- cubic FeMn$_3$ (space group Pm$\bar{3}$m): PBE (remark: doubtful) volume of the unit cell 42.35 Å³, number of formula units Z 1
- rhombohedral In$_2$Al$_5$P$_3$As$_4$ (space group R3m): LDA conventional cell volume (hexagonal axes) 956.8 Å³, number of formula units Z 3
- BaMnAs (space group P4/nmm): r2SCAN cell volume V 180.3 Å³, number of formula units Z 2, volume per atom 30.05 Å³
- rhombohedral Zr$_4$S$_3$OH$_4$Br$_4$ (space group R3m): HSE06+D3 unit-cell volume (hexagonal axes) 851.6 Å³, number of atoms in the cell 48
- K2Ba2NpO6 (space group C2/m): r2SCAN+U volume of the conventional unit cell 466.8 Å³, number of formula units Z 2
- zinc-blende InBi: PET-MAD-S 1.6 (machine-learned potential) unit-cell volume (Z = 4) 307.2 Å³
- tetragonal Hf$_4$Ti$_{10}$N$_{15}$ (space group P4/n): r2SCAN unit cell volume 607.3 Å³, number of atoms in the cell 58
- orthorhombic Li$_3$Zr$_3$Se$_4$S$_2$ (space group Fddd): r2SCAN volume of the unit cell (96 atoms) 1828 Å³
- HfGeSn4N8 (space group Pm): PET-OMat-S (machine-learned potential) conventional cell volume 227.7 Å³, number of atoms in the cell 14, volume per atom 16.27 Å³
- tetragonal CaCdSn$_2$As$_4$ (space group I$\bar{4}$): r2SCANh unit cell volume 478.2 Å³, number of formula units Z 2
- hexagonal Pd$_2$SeTe (space group P$\bar{6}$m2): PET-OMAD-S (machine-learned potential) unit cell volume 78.17 Å³, number of formula units Z 1, volume per atom 19.54 Å³
- rhombohedral CsKF$_2$ (space group R$\bar{3}$m): LDA unit-cell volume (hexagonal axes) 248.6 Å³, number of formula units Z 3
- GaSc2AlN4 (space group Cm): MACE-MPA-0 (machine-learned potential) unit-cell volume 166.1 Å³, number of atoms in the cell 16
- CaTe3 (space group Cmcm): r2SCAN+rVV10 conventional cell volume (16 atoms) 501.0 Å³
- trigonal Sc$_3$Ag$_2$Cu (space group P$\bar{3}$m1): MACE-MPA-0 (machine-learned potential) volume of the conventional unit cell 233.1 Å³, number of formula units Z 2, volume per atom 19.43 Å³
- InGaAl2P4 (space group R3m): PBE+D3 unit cell volume (hexagonal axes, 24 atoms) 531.1 Å³, volume per atom 22.13 Å³